Crystal, Space group, Theory, Result
RaNiF4, Cmc21, r2SCAN+U, critical temperature for antiferromagnetic order 58 K; mean-field critical temperature 143 K; asymptotic Curie temperature -149 K; magnon bandwidth 37 meV; spin-wave velocity along the fastest direction 16 km s⁻¹
CuCrHfS4, Imma, r2SCAN meta-GGA, critical temperature for antiferromagnetic order 70 K; mean-field critical temperature 103 K; asymptotic Curie temperature -2.7 K; magnon bandwidth 31 meV; spin-wave velocity along the fastest direction 6.9 km s⁻¹; velocity of the slowest spin waves 4.3 km s⁻¹
CH7ClCuN2O6, Pnma, r2SCAN+U+rVV10, critical temperature for antiferromagnetic order 7.2 K; mean-field critical temperature 16 K; asymptotic Curie temperature 6.1 K
MgFeAlO4, Imma, r2SCAN+U, critical temperature for antiferromagnetic order 20 K; mean-field critical temperature 37 K; asymptotic Curie temperature -109 K; magnon bandwidth 7.3 meV; spin-wave velocity along the fastest direction 3.0 km s⁻¹; velocity of the slowest spin waves 0.65 km s⁻¹